Simulation summary

At the r2SCAN meta-GGA level, Ru2AuAl3 (space group Cmmm) shows a plasma frequency of 4.17 eV, a root mean square (RMS) electron velocity on the Fermi surface of 7.34 ×10⁵ m/s, a figure of merit ρ_0λ of 22.9 ×10⁻¹⁶ Ω m², a min. plasma freq. of 3.85 eV, a ħω_p (max) of 4.43 eV and a resistivity–mean free path product along the best axis of 19.6 ×10⁻¹⁶ Ω m². According to r2SCAN meta-GGA, Hf₂TaPt₉ (space group No. 123) has a nearest-neighbour Pt–Pt distance of 2.80 Å, a shortest Ta–Pt bond length of 2.80 Å and a shortest Hf–Pt bond length of 2.82 Å. According to r2SCAN meta-GGA, Nb₅Cr (space group No. 65) (remark: metallic, and in good metals electrons carry most of the heat) has a K/μ of 2.99, a longitudinal wave velocity of 5.13 km s⁻¹, a speed of sound (transverse waves) of 2.47 km s⁻¹, an average speed of sound of 2.77 km s⁻¹, a Debye temperature of 320 K and a minimum lattice thermal conductivity κ_min of 0.84 W/m-K. According to r2SCAN meta-GGA, Ba₃Mg₂Au₄ (space group No. 12) has a shear modulus of 11.5 GPa, a modulus of elasticity in tension of 31.1 GPa, a Poisson's ratio of 0.36, a density of 7.87 g cm⁻³, an inverse volume compressibility of 34.1 GPa and an elastic anisotropy (universal index) of 2.3. At the r2SCAN meta-GGA level, Sr₄AgSn₃ (space group No. 25) shows an elastic constant C44 of 15.5 GPa, an elastic constant C55 of 19.9 GPa and an elastic constant C66 of 25.7 GPa. According to r2SCAN meta-GGA, LiCd₂InS₄ (space group No. 8) has a volume of 24.2 Å^3/atom. At the HSE06 hybrid DFT level, Rb6SeI4 (space group R-3c) shows a calculated energy gap of 2.53 eV. According to r2SCAN meta-GGA, cobalt mercury thiocyanate (space group No. 82) has an electric field gradient V_zz at Co of 1.33 ×10²¹ V/m², a cobalt electric field gradient (EFG) asymmetry parameter of 0.00, a Co quadrupolar coupling magnitude of 13.5 MHz, a Co NQR frequency ν_NQR (highest line) of 2.89 MHz and a carbon electric field gradient (EFG) asymmetry parameter of 0.01. According to r2SCAN meta-GGA, Bi14O16(SeO4)5 (space group C2) has a convex hull distance ΔE_hull of 0.0 meV/atom, a cohesive energy E_c of 3.82 eV/atom, a density of 7.91 g cm⁻³ and a formation energy with SOC of -1.031 eV/atom. According to a search for hops corrected in HSE06 (with a learned potential, which alone relaxed some or all structures), MnTaO₄ (space group No. 2) (remark: here with no correction for the supercell's size) has an activation energy for oxygen migration by the vacancy mechanism along the most favourable path, calculated with HSE06 of 1.66 eV. At the r2SCAN + SOC level, holes in Au₂HfTe₃ (space group No. 12) (remark: The undoped crystal's own electrons and holes change the coefficient by 10 μV/K or more up to 10¹⁹ per cm³ at 600 K and up to 10²⁰ at 900 K, and the second set's often at heavier doping and lower temperature too. Those values, of which some even have their sign reversed, hang on the gap, and on giving electrons and holes the same relaxation time. r2SCAN usually makes a gap too narrow. HSE06 gives these bands a gap of 0.71 eV) shows a Seebeck coefficient (1e+18 cm⁻³ doping, 900 K) of -55 uV/K, a Seebeck coefficient (1e+19 cm⁻³ doping, 900 K) of 21 uV/K, a Seebeck coefficient (1e+20 cm⁻³ doping, 900 K) of 247 uV/K and a Seebeck coefficient (1e+21 cm⁻³ doping, 900 K) of 114 uV/K. At the r2SCAN+U level, Mo32O47 (space group C2) shows a bulk elastic modulus of 189 GPa. According to HSE06 hybrid DFT, Cs₂YBiS₄ (space group No. 10) has a calculated energy gap of 2.63 eV. At the r2SCAN-L level, Ti3MoN4 (space group R-3m) shows a DOS within ~0.2 eV of E_F of 0.496 states/eV per atom. According to r2SCAN meta-GGA, TaFe₄Ag (space group No. 216) has a net spin moment of 1.43 μB/atom. At the r2SCAN meta-GGA level, Ca₂TiRuO₆ (space group No. 14) shows an electric field gradient V_zz at Ca of -1.97 ×10²¹ V/m², a calcium electric field gradient (EFG) asymmetry parameter of 0.47, a Ca quadrupolar coupling magnitude of 1.95 MHz, a Ca NQR frequency ν_NQR (highest line) of 0.407 MHz, an electric field gradient V_zz at Ti of -0.69 ×10²¹ V/m² and a titanium electric field gradient (EFG) asymmetry parameter of 0.68. At the r2SCAN meta-GGA level, Hf6Ni16Ge7 (space group Fm-3m) shows a reflectance (λ = 450 nm) of 48 %, a reflectance (λ = 550 nm) of 54 %, a reflectance (λ = 633 nm) of 58 % and a reflectance (λ = 650 nm) of 58 %. According to r2SCAN meta-GGA, Y₂CuSn₄ (space group No. 38) has an electric field gradient V_zz at Cu of 0.12 ×10²¹ V/m², a copper electric field gradient (EFG) asymmetry parameter of 0.25, a Cu quadrupolar coupling magnitude of 0.656 MHz and a Cu NQR frequency ν_NQR (highest line) of 0.332 MHz. At the HSE06 hybrid DFT level, Bi₆O₈S (space group No. 12) shows a calculated E_g^dir of 1.66 eV and a calculated E_g^SOC of 0.86 eV. According to r2SCAN+D3(BJ)-ATM, RbIF₆ (space group No. 166) (remark: without LO-TO splitting) has an ω_max(Γ) of 574 cm^-1. At the DFT (PBEsol) level, Rh₂Ir (space group No. 71) shows a bulk elastic modulus of 330 GPa. At the r2SCAN + SOC level, Cs₂CrI₂Cl₂ (space group No. 64) shows a μ₀M_spin of 0.18 T. According to r2SCAN meta-GGA, BaLa3Au4 (space group Pm) has a bulk elastic modulus of 60 GPa. At the r2SCAN+rVV10 level, cubic Pb(110) on top of cubic La₂O₃(110) (remark: this method failed a lab check: work of separation) shows an ideal work of separation of 0.628 J/m². At the band alignment in G0W0 (on r2SCAN's bands) level, the (110) surface of AcGaO3 (space group Pm-3m) (remark: about 1.2 eV less on a face of like energy) shows a surface G₀W₀ ionization energy (IE) of the lowest-energy facet of 7.84 eV and a surface electron affinity from one-shot GW of 2.23 eV. At the DFT (PBEsol) level, the (11-20) surface plane of MgPb₃S₄ (space group No. 166) (8.1-Å-thick slab) shows a surface energy σ of 0.37 J/m². According to r2SCAN meta-GGA, Hf₂Ni₄AlSi₃ (space group No. 115) has an unscreened plasma energy of the conduction electrons of 4.54 eV, a lowest-energy plasmon of 18.97 eV, an absorptance averaged over the solar spectrum in the opaque limit of 46 %, a visible light transmission (VLT) through a 10 nm film of 31 %, a spectral extent of optical hyperbolicity of 0.00 eV and an average imaginary part of the interband relative permittivity (800–2500 nm) of 27. At the r2SCAN+rVV10 level, LiZrCl₄ (space group No. 10) shows a shortest Li–Cl bond length of 2.48 Å and a shortest Zr–Cl bond length of 2.49 Å. At the HSE06 hybrid DFT level, Nb₈Cr (space group No. 139) shows an enthalpy of formation of 0.15 eV/atom. According to r2SCAN+rVV10, C₂₆H₁₈F₈N₄O₈ (space group No. 2) has a convex hull distance ΔE_hull of 287 meV/atom, a cohesive energy E_c of 5.09 eV/atom and a density of 1.85 g cm⁻³. According to HISS, Ag₂HgGeTe₄ (space group No. 121) has a calculated energy gap of 0.56 eV. According to DFT-LDA, the (100) surface plane of MnFeHfSi₂ (space group No. 119) (7.4-Å-thick slab) has a net spin moment of 0.50 μB/atom.